According to DFT-r2SCAN, Sn3AlIr4Y2 (P-4m2) has a field gradient Vzz (Y) of 3.15 ×10²¹ V/m², a field gradient's asymmetry (Y) of 0.27, a field gradient Vzz (Al) of -0.79 ×10²¹ V/m², a field gradient's asymmetry (Al) of 0.00, a quadrupole coupling size (Al) of 2.79 MHz and a highest NQR line (Al) of 0.836 MHz.

At the DFT-r2SCAN level, Zr4AlSnC2 (P-6m2) shows a field gradient Vzz (C) of 0.15 ×10²¹ V/m² and a field gradient's asymmetry (C) of 0.00.

According to r2SCAN+rVV10, Y8Si3Te4Se (R-3m) has a field gradient Vzz (Si) of 0.26 ×10²¹ V/m², a field gradient's asymmetry (Si) of 0.91, a field gradient Vzz (Se) of 0.64 ×10²¹ V/m² and a field gradient's asymmetry (Se) of 0.00.

According to r2SCAN+rVV10, C12H16N4NiO4S (C2/c) has a field gradient Vzz (Ni) of -4.46 ×10²¹ V/m², a field gradient's asymmetry (Ni) of 0.95, a quadrupole coupling size (Ni) of 17.5 MHz, a highest NQR line (Ni) of 9.96 MHz, a field gradient Vzz (S) of 0.65 ×10²¹ V/m² and a field gradient's asymmetry (S) of 0.67.